First-principles data

Mn2HfTe4 (C2/m) was studied in r2SCAN+rVV10, where its elastic stiffness constant C44 equals 18.9 GPa, its elastic stiffness constant C55 equals 25.3 GPa, its elastic stiffness constant C66 equals 30.7 GPa, its elastic stiffness constant C15 equals 4.9 GPa, its elastic stiffness constant C25 equals -0.3 GPa and its elastic stiffness constant C35 equals 6.5 GPa. AgCrP2S6 (silver chromium thiophosphate) (No. 13) was studied in r2SCAN+rVV10, where its elastic stiffness constant C44 equals 23.8 GPa, its elastic stiffness constant C55 equals 12.1 GPa, its elastic stiffness constant C66 equals 10.7 GPa, its elastic stiffness constant C15 equals 1.9 GPa, its elastic stiffness constant C25 equals -6.0 GPa and its elastic stiffness constant C35 equals -20.2 GPa. Within DFT-r2SCAN, Sc6IrCu5 (No. 65) is found to have an elastic stiffness constant C11 of 168 GPa, an elastic stiffness constant C12 of 69.9 GPa, an elastic stiffness constant C13 of 80.2 GPa, an elastic stiffness constant C22 of 170 GPa, an elastic stiffness constant C23 of 80.5 GPa and an elastic stiffness constant C33 of 152 GPa. Pr4Mg7Ge6 (No. 12) was studied in DFT-r2SCAN, where its elastic stiffness constant C46 equals -4.0 GPa. Ba3Cu2Si4 (No. 12) was studied in DFT-r2SCAN, where its elastic stiffness constant C46 equals -0.1 GPa. Within DFT-r2SCAN, Nb5Pd4P4 (No. 87) is found to have an elastic stiffness constant C11 of 296 GPa, an elastic stiffness constant C12 of 125 GPa, an elastic stiffness constant C13 of 167 GPa, an elastic stiffness constant C33 of 321 GPa, an elastic stiffness constant C44 of 94.4 GPa and an elastic stiffness constant C66 of 56.8 GPa. Within r2SCAN+rVV10, ordered CdTe0.25Se0.25S0.5 (No. 121) is found to have an elastic stiffness constant C11 of 66.4 GPa, an elastic stiffness constant C12 of 49.4 GPa, an elastic stiffness constant C13 of 49.1 GPa, an elastic stiffness constant C33 of 64.3 GPa, an elastic stiffness constant C44 of 20.8 GPa and an elastic stiffness constant C66 of 22.7 GPa. Within DFT-r2SCAN, CaZr2Ir2 (No. 139) is found to have an elastic stiffness constant C11 of 157 GPa, an elastic stiffness constant C12 of 111 GPa, an elastic stiffness constant C13 of 100 GPa, an elastic stiffness constant C33 of 192 GPa, an elastic stiffness constant C44 of 28.7 GPa and an elastic stiffness constant C66 of 52.0 GPa.